Computed values

crystal	symmetry	case	theory	remark	result
B2MgMnO5	P-1	-	HSE	-	calculated band-gap energy 5.10 eV
LaCuO3(11-20) [R-3c] on a praseodymium niobate (010) [C2/c] substrate	-	-	r2SCAN+rVV10 with HSE06 band edges	this method failed a lab check: a barrier's change between two metals on one substrate; 4f levels left out	Schottky barrier Φn 3.57 eV; Schottky barrier Φp 1.66 eV
cuprous aluminum tetrabromide	P-42c	Se_Br	DD-RSH-CAM	further charges may be stable	(−1/0) CTL above the VBM 3.42 eV; (−1/0) CTL below the CBM 2.70 eV
Hf3MgPd12	P4/mmm	-	r²SCAN	-	number of electrons in occupied 5d states per Hf atom 2.7; centre of gravity of the occupied Hf 5d states with respect to the Fermi energy -3.22 eV; number of electrons in occupied 4d states per Pd atom 9.3; centre of gravity of the occupied Pd 4d states with respect to the Fermi energy -2.98 eV